Simulation summary

P3PdSr2Zn2 [P63/mmc, hexagonal]
functional: r²SCAN
magnitude of the Zn quadrupole coupling constant: 2.07 MHz
highest Zn NQR frequency: 0.622 MHz

Mg2Ga2Al3 [C2/m]
functional: r²SCAN
magnitude of the Ga quadrupole coupling constant: 9.86 MHz
highest Ga NQR frequency: 5.26 MHz

ZrCoZn11 [C2/m]
functional: r²SCAN
magnitude of the Co quadrupole coupling constant: 33.9 MHz
highest Co NQR frequency: 7.15 MHz

H5KMgNa2 [Immm, orthorhombic]
functional: r²SCAN
magnitude of the Na quadrupole coupling constant: 1.36 MHz
highest Na NQR frequency: 0.709 MHz
EFG Vzz (Mg): 0.19 ×10²¹ V/m²
magnesium electric field gradient (EFG) asymmetry parameter: 0.54
magnitude of the Mg quadrupole coupling constant: 0.914 MHz
highest Mg NQR frequency: 0.261 MHz

Zr4PdSn [P4/mcc]
functional: r²SCAN
magnitude of the Pd quadrupole coupling constant: 15.5 MHz
highest Pd NQR frequency: 4.65 MHz
EFG Vzz (Sn): 18.6 ×10²¹ V/m²
tin electric field gradient (EFG) asymmetry parameter: 0.00

AlMgS4Ti [Imma, orthorhombic]
functional: r²SCAN
magnitude of the Al quadrupole coupling constant: 1.24 MHz
highest Al NQR frequency: 0.348 MHz
EFG Vzz (Ti): 7.12 ×10²¹ V/m²
titanium electric field gradient (EFG) asymmetry parameter: 0.63
magnitude of the Ti quadrupole coupling constant: 42.5 MHz
highest Ti NQR frequency: 8.73 MHz

Ca2Ge2In3 [Cmmm, orthorhombic]
functional: r²SCAN
magnitude of the Ge quadrupole coupling constant: 57.4 MHz
highest Ge NQR frequency: 9.45 MHz

CmPdCuSi2 [I-4m2, tetragonal]
functional: r²SCAN
magnitude of the Cu quadrupole coupling constant: 0.797 MHz
highest Cu NQR frequency: 0.403 MHz
EFG Vzz (Si): 0.99 ×10²¹ V/m²
silicon electric field gradient (EFG) asymmetry parameter: 0.41

Rb3GdSb2O6 [P-3m1]
functional: r²SCAN
magnitude of the Sb quadrupole coupling constant: 398 MHz
highest Sb NQR frequency: 119 MHz
EFG Vzz (O): 7.82 ×10²¹ V/m²
oxygen electric field gradient (EFG) asymmetry parameter: 0.12
magnitude of the O quadrupole coupling constant: 4.84 MHz
highest O NQR frequency: 1.45 MHz

CuMgZn3 [Cmcm, orthorhombic]
functional: r²SCAN
magnitude of the Cu quadrupole coupling constant: 16.7 MHz
highest Cu NQR frequency: 9.37 MHz

CoF8LiNa4 [Cmmm, orthorhombic]
functional: r²SCAN+U
magnitude of the Li quadrupole coupling constant: 0.234 MHz
highest Li NQR frequency: 0.121 MHz
EFG Vzz (Co): 21.4 ×10²¹ V/m²
cobalt electric field gradient (EFG) asymmetry parameter: 0.18
magnitude of the Co quadrupole coupling constant: 217 MHz
highest Co NQR frequency: 46.4 MHz

C10H15ClCuN2O2S [P-1, triclinic]
functional: r²SCAN+rVV10
magnitude of the S quadrupole coupling constant: 32.4 MHz
highest S NQR frequency: 17.8 MHz
EFG Vzz (Cl): 11.8 ×10²¹ V/m²
chlorine electric field gradient (EFG) asymmetry parameter: 0.08
magnitude of the Cl quadrupole coupling constant: 23.2 MHz
highest Cl NQR frequency: 11.6 MHz